Calculated properties

YAlSi [Cmcm] was studied in derived from the RPA on the volume (on r2SCAN's orbitals), where its RPA mass density equals 4.097 g/cc. La2HfO5 [C2/c] was studied in derived from the RPA on the volume (on r2SCAN's orbitals), where its RPA mass density equals 7.92 g/cc.